BaMoAsO6 [P-31m]
functional: DFT-PBEsol
remark: another spin order may be lower
total magnetic moment: 1.00 μB per formula unit

ZrNi2Be3 [#191]
functional: DFT-r2SCAN
remark: the magnetic order is undecided
magnetic moment per formula unit: 0.33 μB

NaAg15Ga16Te8S24 [#1]
functional: r2SCANh
magnetic moment: 0.00 μB per formula unit

Li2GeO3 [#5]
functional: DFT-r2SCAN
total magnetic moment: 0.00 μB/formula unit

As2TeSe2 [#5]
functional: r2SCAN+D4
magnetic moment: 0.00 μB/formula unit

MgCuAu2 [#225]
functional: DFT-r2SCAN
total magnetic moment per formula unit: 0.00 μB

Ba2Pr7P6 [#166]
functional: r2SCAN+rVV10
remark: 4f moments left out
net moment per formula unit: 0.00 μB

Zr4Ir [#114]
functional: DFT-r2SCAN
total magnetic moment: 0.00 μB per formula unit

Rh4In3Ga [Im-3m]
functional: r2SCAN+rVV10
total magnetic moment: 0.00 μB per formula unit

Fe3Al2Sn [#164]
functional: DFT-r2SCAN
remark: another spin order may be lower
magnetic moment: 5.99 μB/formula unit

PtGeO3 [Pmma]
functional: DFT-r2SCAN
net moment per formula unit: 0.00 μB

Ca24Co5RhO36 [#147]
functional: r2SCAN+U
remark: the magnetic order is undecided
total spin moment: 0.00 μB per formula unit

Mn8FeGe7N16 [#3]
functional: DFT-r2SCAN
magnetic moment per formula unit: 4.00 μB

CaV2O4 [#14]
functional: r2SCAN+U
magnetic moment: 0.00 μB/formula unit

Ag2CuSbO4 [P1]
functional: r2SCAN+rVV10
remark: the magnetic order is undecided
magnetic moment: 1.06 μB per formula unit

YRu3GaBi [#187]
functional: DFT-PBE
remark: doubtful
magnetic moment: 0.00 μB/formula unit

Hf2FeN [P63/mmc]
functional: LDA (VWN)
remark: another spin order may be lower
net magnetic moment: 0.77 μB/formula unit

Gd7Sc8OsO16 [#160]
functional: DFT-r2SCAN
remark: the magnetic order is undecided
magnetic moment per formula unit: 0.00 μB

LaCoSb2 [#129]
functional: DFT-r2SCAN
magnetic moment: 0.00 μB per formula unit

Fe3Ru2F15 [#2]
functional: r2SCAN+rVV10
total spin moment: 7.0 μB per formula unit

PbMnMgF6 [#149]
functional: DFT-PBEsol
remark: another spin order may be lower
net magnetisation: 5.00 μB per formula unit

Ba2Ac6N7 [R-3m]
functional: DFT-r2SCAN
total spin moment per formula unit: 0.00 μB

Ba5Sr2Nb3O15 [#79]
functional: DFT-r2SCAN
total magnetic moment: 1.0 μB/formula unit

Ta2WN5 [#12]
functional: DFT-r2SCAN
total magnetic moment per formula unit: 0.00 μ_B

IrAlSi [#216]
functional: DFT-r2SCAN
total magnetic moment per formula unit: 0.00 μB

NiCu2Au13 [I4/mmm]
functional: DFT-r2SCAN
remark: the magnetic order is undecided
total magnetic moment: 0.21 μB per formula unit

CaTiNiPtBi2 [#24]
functional: DFT-r2SCAN
total magnetic moment: 0.00 μB/formula unit

AgMnCr4Se8 [#216]
functional: DFT-r2SCAN
net magnetic moment: 16.00 μB per formula unit

Ta2O5 [P42/mmc]
functional: DFT-r2SCAN
net moment per formula unit: 0.00 μB

K2Ca3Si3O10 [P-1]
functional: DFT-HSE06
total magnetic moment per formula unit: 0.00 μB

NaReF6 [#225]
functional: DFT-r2SCAN
net magnetisation: 0.00 μB per formula unit

AlB2-type CrB2
functional: DFT (LDA)
total magnetic moment: 0.00 μB per formula unit